DFT-PBEsol gives tetragonal strontium tungstate (-1.5% uniaxial strain along [110]) a min. optical phonon freq. at Γ (imag. as negative) of 66.78 cm⁻¹, a mean clamped-ion dielectric constant of 3.639 and a static refractive index n(0) averaged over directions of 1.908. Experiment gives unstrained SrWO4 (I41/a) a refractive index of 1.8618 (at 589 nm, in the basal plane).
PBEsol+SOC predicts that Ba3Ti2Se6 in I4/mmm has a calculated energy gap of 0.0 eV.
r²SCAN+rVV10 predicts that bilayer Sn$_{2}$Bi$_{2}$Se$_{5}$ (remark: this method failed a lab check: work of separation) has an interfacial work of separation of 0.307 J m⁻².
r²SCAN with spin–orbit coupling gives conduction electrons in AlSe$_{2}$Tl in I4/mcm (remark: The undoped crystal's own electrons and holes change the coefficient by 10 μV/K or more up to 10¹⁸ per cm³ at 900 K, and the second set's often at heavier doping and lower temperature too. Those values hang on the gap, and on giving electrons and holes the same relaxation time. r2SCAN usually makes a gap too narrow. HSE06 gives these bands a gap of 0.79 eV) a maximum power factor divided by relaxation time at 300 K of 2.8 ×10¹⁰ W/(m K² s), a maximum power factor divided by relaxation time at 600 K of 10 ×10¹⁰ W/(m K² s) and a maximum power factor divided by relaxation time at 900 K of 21 ×10¹⁰ W/(m K² s).
DFT-HSE06 gives TlGdSiS4 in P21 a calculated lowest direct bandgap of 3.57 eV and a calculated E$_{gap}$ with SO coupling of 3.32 eV.
DFT-r2SCAN gives hafnium silicon selenide (HfSiSe) in P4/nmm a total magnetic moment per atom of 0.0 Bohr magnetons per atom.
DFT-r2SCAN predicts that a configurationally random alloy of Ti$_{x}$Sc$_{1-x}$Rh$_{3}$ (x = 0.25) in Pm$\bar{3}$m has a mixing energy per atom (ΔE$_{mix}$) of 1.9 meV/atom, a regular-solution coefficient of the mixing energy of 0.041 eV per shared site, a density ρ of 10.09 g/cc and a relative excess volume V^E/V$_{Vegard}$ of 0.0 %.
AM05 predicts that AsCNb$_{2}$ MAX phase in P6$_{3}$/mmc (remark: without LO-TO splitting) has a top zone-centre optical mode of 633 cm⁻¹.
DFT-r2SCAN predicts that Pd$_{7}$Zn in Fm$\bar{3}$m has a N_4d(E$_{F}$) of Pd in states/(eV·Pd atom) of 1.43 and a N_3d(E$_{F}$) of Zn in states/(eV·Zn atom) of 0.005.
r²SCAN+rVV10 predicts that HgNbS$_{4}$ in P$\bar{1}$ has a calculated direct band gap with SOC of 0.87 eV.
DFT-r2SCAN predicts that Ga$_{2}$PdV in P4/mmm has an absorptive part of the interband relative permittivity at 3 eV of 15 and an absorptive part of the interband relative permittivity at 5 eV of 9.7.
DFT-r2SCAN gives As$_{2}$HfNbSi$_{2}$ in P4mm a colour parameter L* of 75, a colour parameter a* of 0.00, a b* value of -5 and a chroma (C*$_{ab}$) of 5.
DFT-r2SCAN predicts that AgBa$_{2}$Ir$_{3}$Sn$_{4}$ in P$\bar{4}$m2 has an energy width ΔE of the hyperbolic window of 0.00 eV and a mean imaginary part of the interband dielectric function from 800 to 2500 nm of 37.
r²SCAN with HSE06 band edges predicts that S on N's site in β-Ge3N4 in P63/m (site 6h at 0.33 0.3 0.25) (remark: further charges may be stable) has a zero-phonon line (ZPL) for hole capture at q = 0 of 3.32 eV, a Franck–Condon shift for hole capture at charge 0 of 1.71 eV, a mean phonon energy E$_{ph}$ for capture of a hole by the 0 charge state of 41 meV and a HR factor S, lower limit (h⁺ capture, charge state 0) of 42.1.
r²SCAN+rVV10 predicts that TiAl(101) on Sn-ended Ti2SnC(0001) (211 MAX structure) has an ideal work of separation (W$_{sep}$) of 2.74 J m⁻², a work of adhesion W$_{ad}$ (at most 2γ_metal) of 2.74 J m⁻², a Young–Dupré contact angle of 70 ° and an equilibrium interfacial distance d$_{0}$ of 2.51 Å.
r²SCAN+rVV10 predicts that C$_{8}$H$_{24}$Cl$_{6}$N$_{2}$Re in Fm$\bar{3}$m has a Re local moment of 1.83 μ_B and a Cl local moment of 0.05 μ_B.
DFT-r2SCAN predicts that manganese(II) oxide (MnO) in Cm has an a-axis length of 5.611 Å, a lattice constant b of 3.387 Å, a c of 8.385 Å, a density ρ of 4.575 g/cc, an avg. NN distance r$_{NN}$ of 2.029 Å and a lattice angle β of the conventional cell of 104.2 °. Experimentally, MnO (manganosite, Fm-3m) has a density of 5.4 g/cm³.
r²SCAN+rVV10 predicts that Cl$_{8}$Li$_{2}$NpY in P2/m has a calculated lowest direct bandgap of 1.85 eV and a calculated E$_{gap}$ with SO coupling of 1.63 eV.
DFT-r2SCAN gives filled skutterudite CaFe$_{4}$Sb$_{12}$ an elastic stiffness constant C$_{11}$ of 173 GPa, an elastic stiffness constant C$_{12}$ of 23.3 GPa and an elastic stiffness constant C$_{44}$ of 43.9 GPa.
DFT-r2SCAN gives Ca2Ir2ZnGa3 in Cm (remark: metallic, and in good metals electrons carry most of the heat) a B/G of 2.18, a longitudinal sound velocity of 3.46 km/s, a transverse wave speed c$_{T}$ of 1.85 km/s, an average sound velocity of 2.06 km/s, a Debye temperature of 229 K and a minimum lattice thermal conductivity κ$_{min}$ of 0.55 W m⁻¹ K⁻¹.
DFT-r2SCAN gives Heusler Fe$_{2}$SbTi a total magnetic moment per atom of 0.0 Bohr magnetons per atom.
DFT-r2SCAN predicts that Se$_{3}$SiTl$_{2}$ in P$\bar{1}$ (-2.4% biaxial strain in the (001) plane) has a min. optical phonon freq. at Γ (imag. as negative) of 25.54 cm⁻¹.
r²SCAN+rVV10 predicts that AgAl$_{2}$CuTe$_{4}$ in I$\bar{4}$ (remark: without LO-TO splitting) has a top zone-centre optical mode of 325 cm⁻¹.
DFT-r2SCAN gives CaAu3Sb2 in Immm an electric field gradient V$_{zz}$ at Ca of 2.01 ×10²¹ V/m², a Ca quadrupolar asymmetry parameter η$_{Q}$ of 0.29, a Ca quadrupolar coupling constant C$_{Q}$ (absolute value) of 1.99 MHz and a highest Ca NQR frequency of 0.422 MHz.